We ran SevenNet-0 (machine-learned potential) on La2YIn3Te6 (space group C2/m) and found that its unit cell volume is 878.3 Å³ and its number of formula units Z is 2. We ran r²SCAN on tetragonal BaPr2NiO5 (space group P4/mbm, No. 127) and found that its unit cell volume is 262.8 Å³ and its number of formula units Z is 2. When tetragonal HfPd6Sn (space group P4/mmm, No. 123) is calculated with r²SCAN, the unit cell volume (Z = 1) is 127.4 Å³ and the volume per atom is 15.93 Å³. We ran GGA-PBEsol on tetragonal TiSiC2 (space group P-4m2, No. 115) and found that its unit cell volume (4 atoms) is 46.53 Å³.